DFT results

TiTaTe4 (P2/m)
functional: r2SCAN+rVV10
remark: metallic, and in good metals electrons carry most of the heat
Pugh ratio (K/G): 1.42
longitudinal sound velocity v_L: 2.92 km s⁻¹
transverse elastic wave velocity v_t: 1.76 km s⁻¹
Debye-averaged speed of sound: 1.94 km s⁻¹
Θ_D: 192 K
theoretical minimum κ_L: 0.39 W/(m·K)

SrCaCo (C2/m)
functional: r2SCAN+rVV10
remark: metallic, and in good metals electrons carry most of the heat
Pugh ratio (K/G): 1.82
longitudinal sound velocity v_L: 3.25 km s⁻¹
transverse elastic wave velocity v_t: 1.83 km s⁻¹
Debye-averaged speed of sound: 2.04 km s⁻¹
Θ_D: 187 K
theoretical minimum κ_L: 0.37 W/(m·K)

silicon (Si) (P21/m)
functional: r²SCAN
Pugh ratio (K/G): 1.46
longitudinal sound velocity v_L: 8.83 km s⁻¹
transverse elastic wave velocity v_t: 5.28 km s⁻¹
Debye-averaged speed of sound: 5.84 km s⁻¹
Θ_D: 633 K
theoretical minimum κ_L: 1.4 W/(m·K)
experiment: Si (Fd-3m): longitudinal speed of sound = 8.43 km/s (approximate), Debye temperature = 645 K (single crystal, 280 K); Si (cubic, Fd-3m): transverse speed of sound = 5.344 km/s (0 K)

SrCaZnP2 (Cmc21)
functional: r²SCAN
Pugh ratio (K/G): 1.53
longitudinal sound velocity v_L: 4.97 km s⁻¹
transverse elastic wave velocity v_t: 2.94 km s⁻¹
Debye-averaged speed of sound: 3.25 km s⁻¹
Θ_D: 333 K
theoretical minimum κ_L: 0.71 W/(m·K)

ordered In0.25Al0.75Sb (P-43m)
functional: r2SCAN+rVV10
Pugh ratio (K/G): 1.86
longitudinal sound velocity v_L: 4.48 km s⁻¹
transverse elastic wave velocity v_t: 2.51 km s⁻¹
Debye-averaged speed of sound: 2.79 km s⁻¹
Θ_D: 266 K
theoretical minimum κ_L: 0.54 W/(m·K)

ZrTiCoIr (F-43m)
functional: r²SCAN
remark: metallic, and in good metals electrons carry most of the heat
Pugh ratio (K/G): 2.71
longitudinal sound velocity v_L: 5.14 km s⁻¹
transverse elastic wave velocity v_t: 2.56 km s⁻¹
Debye-averaged speed of sound: 2.87 km s⁻¹
Θ_D: 340 K
theoretical minimum κ_L: 0.90 W/(m·K)

Mg2Al (P-62m)
functional: r²SCAN
remark: metallic, and in good metals electrons carry most of the heat
Pugh ratio (K/G): 2.13
longitudinal sound velocity v_L: 6.34 km s⁻¹
transverse elastic wave velocity v_t: 3.41 km s⁻¹
Debye-averaged speed of sound: 3.81 km s⁻¹
Θ_D: 415 K
theoretical minimum κ_L: 0.98 W/(m·K)

GdScS3 (Pnma)
functional: r²SCAN
Pugh ratio (K/G): 2.08
longitudinal sound velocity v_L: 5.36 km s⁻¹
transverse elastic wave velocity v_t: 2.90 km s⁻¹
Debye-averaged speed of sound: 3.24 km s⁻¹
Θ_D: 346 K
theoretical minimum κ_L: 0.80 W/(m·K)

Ba5(AsO4)3S (P21/m)
functional: r²SCAN
Pugh ratio (K/G): 2.24
longitudinal sound velocity v_L: 4.37 km s⁻¹
transverse elastic wave velocity v_t: 2.31 km s⁻¹
Debye-averaged speed of sound: 2.58 km s⁻¹
Θ_D: 293 K
theoretical minimum κ_L: 0.73 W/(m·K)

YFeCoP2 (I-4m2)
functional: r²SCAN
remark: metallic, and in good metals electrons carry most of the heat
Pugh ratio (K/G): 1.57
longitudinal sound velocity v_L: 6.29 km s⁻¹
transverse elastic wave velocity v_t: 3.69 km s⁻¹
Debye-averaged speed of sound: 4.09 km s⁻¹
Θ_D: 506 K
theoretical minimum κ_L: 1.3 W/(m·K)

Ag4Ni3Sb2O10 (C2/m)
functional: r2SCAN+U
Pugh ratio (K/G): 3.79
longitudinal sound velocity v_L: 5.02 km s⁻¹
transverse elastic wave velocity v_t: 2.22 km s⁻¹
Debye-averaged speed of sound: 2.50 km s⁻¹
Θ_D: 314 K
theoretical minimum κ_L: 0.93 W/(m·K)

Y3Ga5TiO14 (P321)
functional: r²SCAN
Pugh ratio (K/G): 3.84
longitudinal sound velocity v_L: 6.27 km s⁻¹
transverse elastic wave velocity v_t: 2.76 km s⁻¹
Debye-averaged speed of sound: 3.11 km s⁻¹
Θ_D: 405 K
theoretical minimum κ_L: 1.3 W/(m·K)

BaScTe2F (P4/mmm)
functional: r2SCAN+rVV10
Pugh ratio (K/G): 1.63
longitudinal sound velocity v_L: 4.33 km s⁻¹
transverse elastic wave velocity v_t: 2.52 km s⁻¹
Debye-averaged speed of sound: 2.79 km s⁻¹
Θ_D: 274 K
theoretical minimum κ_L: 0.57 W/(m·K)

Ti3NbS8 (R-3m)
functional: r2SCAN+rVV10
remark: metallic, and in good metals electrons carry most of the heat
Pugh ratio (K/G): 1.88
longitudinal sound velocity v_L: 4.59 km s⁻¹
transverse elastic wave velocity v_t: 2.56 km s⁻¹
Debye-averaged speed of sound: 2.85 km s⁻¹
Θ_D: 313 K
theoretical minimum κ_L: 0.74 W/(m·K)

Cu2ZrSe2S (C2/m)
functional: r²SCAN
Pugh ratio (K/G): 2.29
longitudinal sound velocity v_L: 3.97 km s⁻¹
transverse elastic wave velocity v_t: 2.08 km s⁻¹
Debye-averaged speed of sound: 2.33 km s⁻¹
Θ_D: 253 K
theoretical minimum κ_L: 0.60 W/(m·K)

Ca6Zn2O (P21/c)
functional: r²SCAN
remark: metallic, and in good metals electrons carry most of the heat
Pugh ratio (K/G): 2.13
longitudinal sound velocity v_L: 4.17 km s⁻¹
transverse elastic wave velocity v_t: 2.24 km s⁻¹
Debye-averaged speed of sound: 2.51 km s⁻¹
Θ_D: 247 K
theoretical minimum κ_L: 0.53 W/(m·K)

LiSnS2 (R-3m)
functional: r²SCAN
remark: metallic, and in good metals electrons carry most of the heat
Pugh ratio (K/G): 1.60
longitudinal sound velocity v_L: 4.79 km s⁻¹
transverse elastic wave velocity v_t: 2.80 km s⁻¹
Debye-averaged speed of sound: 3.10 km s⁻¹
Θ_D: 343 K
theoretical minimum κ_L: 0.80 W/(m·K)

Ti4AlC2Bi (P-6m2)
functional: r²SCAN
remark: metallic, and in good metals electrons carry most of the heat
Pugh ratio (K/G): 1.51
longitudinal sound velocity v_L: 6.34 km s⁻¹
transverse elastic wave velocity v_t: 3.76 km s⁻¹
Debye-averaged speed of sound: 4.17 km s⁻¹
Θ_D: 504 K
theoretical minimum κ_L: 1.3 W/(m·K)

C8H5F (P21)
functional: r2SCAN+rVV10
Pugh ratio (K/G): 2.85
longitudinal sound velocity v_L: 3.35 km s⁻¹
transverse elastic wave velocity v_t: 1.64 km s⁻¹
Debye-averaged speed of sound: 1.84 km s⁻¹
Θ_D: 251 K
theoretical minimum κ_L: 0.77 W/(m·K)

Y2Pt4In3Sn (P-4m2)
functional: r²SCAN
remark: metallic, and in good metals electrons carry most of the heat
Pugh ratio (K/G): 4.26
longitudinal sound velocity v_L: 3.76 km s⁻¹
transverse elastic wave velocity v_t: 1.59 km s⁻¹
Debye-averaged speed of sound: 1.80 km s⁻¹
Θ_D: 193 K
theoretical minimum κ_L: 0.50 W/(m·K)

ScFe4Al (F-43m)
functional: r²SCAN
remark: metallic, and in good metals electrons carry most of the heat
Pugh ratio (K/G): 1.67
longitudinal sound velocity v_L: 5.56 km s⁻¹
transverse elastic wave velocity v_t: 3.20 km s⁻¹
Debye-averaged speed of sound: 3.56 km s⁻¹
Θ_D: 442 K
theoretical minimum κ_L: 1.2 W/(m·K)

C14H12CdN4OS2 (C2/c)
functional: r2SCAN+rVV10
Pugh ratio (K/G): 2.44
longitudinal sound velocity v_L: 3.96 km s⁻¹
transverse elastic wave velocity v_t: 2.04 km s⁻¹
Debye-averaged speed of sound: 2.28 km s⁻¹
Θ_D: 305 K
theoretical minimum κ_L: 0.90 W/(m·K)

HfPdZn11 (C2/m)
functional: r²SCAN
remark: metallic, and in good metals electrons carry most of the heat
Pugh ratio (K/G): 2.04
longitudinal sound velocity v_L: 4.64 km s⁻¹
transverse elastic wave velocity v_t: 2.53 km s⁻¹
Debye-averaged speed of sound: 2.82 km s⁻¹
Θ_D: 344 K
theoretical minimum κ_L: 0.90 W/(m·K)

C14H6Cl2CuN2O8 (P-1)
functional: r2SCAN+rVV10
Pugh ratio (K/G): 2.90
longitudinal sound velocity v_L: 3.35 km s⁻¹
transverse elastic wave velocity v_t: 1.63 km s⁻¹
Debye-averaged speed of sound: 1.83 km s⁻¹
Θ_D: 238 K
theoretical minimum κ_L: 0.70 W/(m·K)